Sc<sub>4</sub>C<sub>3</sub> (110) (I-43d) on top of In<sub>4</sub>Sn<sub>3</sub>O<sub>12</sub> (001) (P-1); r2SCAN+rVV10; work of separation: 3.99 J/m²; shortest distance across: 1.98 Å; interface dipole: -1.04 eV
Ca6Sn2Ge (P-62m), at 300 K; r2SCAN; cubic forces at classical thermal displacements percent of harmonic: 18; four phonon percent of heat carrying phonons scattering: 7; tunnelling percent of conductivity: 9
CaFe2O4-type CaGa<sub>2</sub>O<sub>4</sub>; r2SCAN; electronic permittivity: 3.96; ionic permittivity: 10.4; refractive index: 1.99; birefringence: 0.035; reflectance below the gap: 0.110; electronic polarisability: 8.52 Å³ per formula unit [lab value: CaGa2O4 (phase not stated): refractive index 1.778 (at 589 nm, greatest principal value)]
YHfN<sub>2</sub> (R-3m, rhombohedral); r2SCAN; elastic constant (C11): 434 GPa; elastic constant (C12): 107 GPa; elastic constant (C13): 125 GPa; elastic constant (C33): 427 GPa; elastic constant (C44): 175 GPa; elastic constant (C14): 16.6 GPa
MnSe2 (Cmce); r2SCAN+rVV10; permittivity at 633 nm (ε1): 5.0; permittivity at 633 nm (ε2): 14
ordered MgSe<sub>0.5</sub>S<sub>0.5</sub> (P3m1, trigonal); r2SCAN; compliances at 0 K (S11 + S12): 11.1 1/TPa; compliances at 0 K (S13): -5.06 1/TPa; compliances at 0 K (S33): 17.0 1/TPa
CsMnBi (P4/nmm, tetragonal); r2SCAN+rVV10 and PBEsol+U; highest polar longitudinal frequency: 173 cm-1
hexagonal BN, at 600 K; r2SCAN+rVV10; lattice thermal conductivity (a): 180 W/(m K); lattice thermal conductivity (b): 180 W/(m K); lattice thermal conductivity (c): 3.7 W/(m K)
I41/amd YPO4(100) on I41/amd ZrSiO4(100); r2SCAN+rVV10 with HSE06 band edges; valence offset (film less substrate): -0.0446 eV; conduction offset (film less substrate): 1.34 eV
LiMg<sub>4</sub>Cu<sub>4</sub>Ge<sub>4</sub> (Pmm2, orthorhombic); r2SCAN+rVV10, from the optical spectrum; plasma energy of the free electrons: 4.93 eV
Bi<sub>2</sub>Ta<sub>3</sub>Se<sub>6</sub> (P6<sub>3</sub>/mcm, hexagonal); r2SCAN+rVV10; field gradient Vzz (Bi): 64.5 ×10²¹ V/m²; field gradient's asymmetry (Bi): 0.00; quadrupole coupling size (Bi): 659 MHz; highest NQR line (Bi): 110 MHz; field gradient Vzz (Ta): -12.1 ×10²¹ V/m²; field gradient's asymmetry (Ta): 0.25
YScO2 (R-3m), (10-17) surface; r2SCAN; work function: 2.94 eV
CaAgAu<sub>4</sub>In<sub>2</sub> (R-3m, rhombohedral); r2SCAN; electrons per atom (filled shells, Ag 4d): 9.9; band centre from the Fermi level (filled shells, Ag 4d): -4.67 eV; electrons per atom (filled shells, Au 5d): 9.7; band centre from the Fermi level (filled shells, Au 5d): -4.59 eV; electrons per atom (filled shells, In 5s): 1.5; band centre from the Fermi level (filled shells, In 5s): -5.70 eV
Na<sub>2</sub>Bi<sub>4</sub>O<sub>7</sub> (C2/c, monoclinic); r2SCAN; mean Bader charge (Na): 0.88 e; mean Bader charge (Bi): 1.76 e; mean Bader charge (O): -1.26 e
Sc<sub>3</sub>Mg<sub>3</sub>Pd<sub>2</sub> (P-62m, hexagonal); r2SCAN; states at the Fermi level per eV per atom of its element (Sc 3d): 0.98; states at the Fermi level per eV per atom of its element (Pd 4d): 0.083
Tl<sub>3</sub>Mn<sub>2</sub>Br<sub>3</sub>Cl<sub>4</sub> (Immm, orthorhombic); HSE06; calculated band gap: 4.22 eV